Simulation summary

Within DFT-PBEsol, Nb4B2SnTe (P-6m2) (+1.2% uniaxial strain along [11-20]) is found to have a volume per atom of 16 Å^3/atom.
SnIrMg2 (P63/mmc, hexagonal) was studied in DFT-r2SCAN, where its interband contribution to ε2 at 0.5 eV equals 12, its interband contribution to ε2 at 0.75 eV equals 16, its interband contribution to ε2 at 1 eV equals 17, its interband contribution to ε2 at 1.25 eV equals 11, its interband contribution to ε2 at 1.5 eV equals 13 and its interband contribution to ε2 at 2 eV equals 14.
Within r2SCAN+U, TiMnSm2O6 (P21/c, monoclinic) (temp. 300 K) is found to have an intragrain lattice thermal conductivity along a for a grain size of 100 nm of 2.6 W m⁻¹ K⁻¹, a single-grain lattice thermal conductivity κl (b axis, 100 nm grain) of 2.5 W m⁻¹ K⁻¹ and a lattice thermal conductivity along the c axis within a single 100 nm grain of 2.6 W m⁻¹ K⁻¹.
Within DFT-r2SCAN, Au5Cu2Pt (P4/mmm, tetragonal) is found to have a total magnetic moment per atom of 0.0 μB/atom.
NiPbO3 (Pm-3m, cubic) was studied in DFT-r2SCAN, where its mass density equals 9.622 g cm⁻³, its mean nearest-neighbour (NN) spacing equals 2.049 Å, its lattice parameter along the a axis equals 3.784 Å and its mean Pb-site bond distance (CN = 12) equals 2.675 Å.
Within DFT-r2SCAN, Ga2ZnRhBa (P4/mmm, tetragonal) is found to have an unscreened free-carrier plasma energy ħω_p of 3.28 eV, a minimum unscreened ħω_p over polarizations of 2.97 eV, a lowest-energy plasmon of 12.22 eV, a solar absorptance αs (opaque) of 54 %, a luminous transmittance of a 10 nm thick film of 24 % and a bandwidth of hyperbolic dispersion of 0.00 eV.
GaCo3Gd3 (Cmcm, orthorhombic) was studied in DFT-r2SCAN, where its product of resistivity and electron mean free path along the least favourable axis equals 29.6 ×10⁻¹⁶ Ω m² and its degree of spin polarization of the current equals -26 %.
K2B2Se7 (C2/c, monoclinic) was studied in r2SCAN+rVV10, where its energy above the hull (EAH) equals 0.0 meV/atom, its cohesive energy of the solid equals 3.64 eV atom⁻¹ and its mass density equals 3.82 g cm⁻³.
CdCl2 (R-3m, rhombohedral) was studied in r2SCAN+rVV10, where its effective mass of holes in the a–b plane equals 2.5 m₀ and its hole effective mass along [001] equals 1.1 m₀.
Within SevenNet-0 (machine-learned potential), Ga2AuAg3La2Mg2 (C2, monoclinic) is found to have a polycrystalline shear modulus in the Voigt-Reuss-Hill approximation of 9.71 GPa, a Young's modulus (Voigt–Reuss–Hill average) of 27.55 GPa, an isotropic Poisson ratio (VRH) of 0.419, a longitudinal sound velocity vl (polycrystalline) of 3.109 km/s, an aggregate shear-wave velocity VS of 1.158 km/s and a Debye temperature ΘD from the average sound velocity of 138.3 K.
Pt3Ca4Ge (Pmm2, orthorhombic) was studied in DFT-r2SCAN, where its plasma energy equals 3.18 eV, its square root of the mean-square Fermi velocity equals 4.39 ×10⁵ m/s, its product of resistivity and mean free path equals 24.5 ×10⁻¹⁶ Ω m², its minimum plasma energy ħω_p equals 1.48 eV, its maximum plasma frequency equals 3.89 eV and its resistivity–mean free path product along the best axis equals 17.1 ×10⁻¹⁶ Ω m².
The point defect Vac(Al) in Al4SiO8 (C2/m, monoclinic) (on the 4i (0.46, 0, 0.28) site) was studied in r2SCAN with HSE06 band edges, where its zero-phonon transition energy for electron capture by the q = -2 defect equals 3.08 eV, its reorganization energy for electron capture by the q = -2 defect equals 1.58 eV, its mean phonon energy of the q → q − 1 electron-capture transition with q = -2 equals 84 meV, its lower bound to the Huang-Rhys S factor for electron capture at a centre in charge state -2 equals 18.7, its classical barrier for electron capture by multiphonon emission at a center of charge -2 equals 0.36 eV and its luminescence peak if a centre of charge -2 captures an electron radiatively equals 1.50 eV.